DFT results

1. Ag3(AsO4)2 (P21/c): r2SCAN shifted to the HSE06 gap calculated E_onset − Eg 0.03 eV, optical absorption edge at 10 μm⁻¹ (direct transitions only) 1.92 eV, direct absorption coefficient at 589 nm 36 per μm, ideal solar cell efficiency η (thickness L = 0.5 μm, direct absorption) 26.2 %
2. orthorhombic PtZrY (Pnma): r2SCAN perceptual lightness L* 74, CIELAB a* 2, color parameter b* 5, C* (CIELAB color) 6
3. orthorhombic Np2MnLiO8 (Cmmm): r2SCAN+U electric field gradient (EFG) Vzz at lithium nuclei -0.186 ×10²¹ V/m², ηQ(Li) 0.40, magnitude of e²qQ/h at the Li site 0.180 MHz, highest NQR transition frequency for Li 0.092 MHz, electric field gradient (EFG) Vzz at manganese nuclei 0.87 ×10²¹ V/m², ηQ(Mn) 0.29
4. orthorhombic VHfSi (Pnma): r2SCAN real part of the relative permittivity at 633 nm 2.8, imaginary part of the dielectric constant at a wavelength of 633 nm 21
5. Fdd2 Ba3P4(100) on Pnma CaSc2O4(001): r2SCAN+rVV10 shortest nearest-neighbor distance across the interface 2.61 Å
6. (111) monoclinic SnLa4O8 surface (C2/m): r2SCAN+U+rVV10 specific surface energy 1.1 J/m^2
7. Si (silicon), complex formed by substitutional Ge and substitutional B: HSE06 spin magnetic moment in the -1 charge state 0 Bohr magnetons
8. tetragonal BaSrTi2O6(110) [perovskite (100)] on monoclinic InGa3N4(010) [wurtzite (11-20)]: r2SCAN+rVV10 ideal work of separation 2.21 J/m^2, shortest nearest-neighbor distance across the interface 2.01 Å
9. hexagonal Nb4Zr9O3 (P63/mmc): r2SCAN bare Drude plasma energy 2.04 eV, smallest principal value of unscreened ħω_p 1.94 eV, energy of the lowest-lying plasmon 17.73 eV, plasmonic figure of merit −ε′/ε″ at 633 nm 0.07, solar absorptance at zero transmittance 40 %, VLT (10 nm film) 19 %
10. orthorhombic Ca3H5Br (Cmcm): r2SCAN effective mass of electrons along the crystallographic b axis 0.63 m₀, electron effective mass along [001] 0.87 m₀, electron effective mass me* along the a direction 0.87 m₀
11. monoclinic AuAsOS (P21), N dopant on a S site, 2a site (0.22, 0.2, 0.81), most favorable growth conditions for the defect: r2SCAN with HSE06 band edges (remark: further charges may be stable) defect formation energy of the +1 charge state for EF at the valence band edge 3.12 eV, defect formation energy of the 0 charge state for EF at the valence band edge 3.02 eV, defect formation energy of the -1 charge state for EF at the valence band edge 4.26 eV
12. Mg2ZnSeS2 (Cmc21), Mg vacancy: r2SCAN with HSE06 band edges zero-phonon line (ZPL) for electron capture at q = -1 1.83 eV, reorganization energy for electron capture by the q = -1 defect 0.51 eV, average vibrational quantum for electron capture by a centre of charge -1 28 meV, lower-bound estimate of the Huang–Rhys parameter S for electron trapping in charge state -1 18.4, classical NMP barrier (e⁻ capture, initial charge state -1) 0.85 eV, vertical emission energy for radiative electron capture by the -1 state 1.32 eV
13. orthorhombic Zn2ScGe2 (Cmcm): r2SCAN interband ε2 at 3 eV 20, interband ε2 at 5 eV 7.8
14. trigonal Hg2NaCs3H8 (P-3m1): HSE06 calculated E_gap 4.0 eV
15. tetragonal PbRh6U (P4/mmm): r2SCAN electric field gradient (EFG) Vzz at lead nuclei 6.50 ×10²¹ V/m², ηQ(Pb) 0.00
16. In(NO3)3 (Cc), F on O's site, site 4a at 0.04 0.33 0.81: r2SCAN with HSE06 band edges donor level (0/+1) above Ev 1.91 eV, donor level (0/+1) below Ec 3.39 eV, acceptor level (−1/0) above Ev 2.76 eV, acceptor level (−1/0) below Ec 2.54 eV
17. trigonal ZnGd6Si2S14 (P3): r2SCAN ΔHf -1.8 eV atom⁻¹
18. PaUO5 (C2/c): r2SCAN shifted to the HSE06 gap optical absorption edge at 1 μm⁻¹ (direct transitions only) 3.98 eV, calculated E_onset − Eg 0.43 eV, optical absorption edge at 10 μm⁻¹ (direct transitions only) 6.06 eV, direct absorption coefficient at 589 nm 0.00 per μm, ideal solar cell efficiency η (thickness L = 0.5 μm, direct absorption) 0.1 %
19. SnS (Pnma): r2SCAN+rVV10 energy cost of exfoliation per unit area (ΔE_exf) 31.2 meV/Å², E_exf 137 meV/atom, monolayer IP 4.95 eV
20. monoclinic hafnia, complex formed by the F interstitial and a Sn dopant on a Hf site: HSE06 (remark: Sn_Hf–F_i can rearrange into a lower defect) acceptor level (−1/0) above Ev 1.18 eV, acceptor level (−1/0) below Ec 4.51 eV, transition level (−3/−1) above Ev 4.51 eV, transition level (−3/−1) below Ec 1.18 eV
21. monoclinic Al2Ga2GeO8 (C2/m): r2SCAN shifted to the HSE06 gap long-wavelength index of refraction 1.77, clamped-ion dielectric permittivity ε(∞) 3.12, index of refraction at 589 nm 1.79, Δn (long-wavelength limit) 0.025, birefringence (λ = 589 nm) 0.023, Abbe number (νd) 58
22. (111) triclinic ZrCa4N4 surface (P-1): r2SCAN specific surface energy 1.2 J/m^2
23. Ba6Si (P-62m): r2SCAN magnetization M 0.0 μB per atom
24. orthorhombic RuSbAs (Pmn21): r2SCAN elastic constant C11 233 GPa, elastic constant C12 93.1 GPa, elastic constant C13 37.9 GPa, elastic constant C22 278 GPa, elastic constant C23 94.0 GPa, elastic constant C33 335 GPa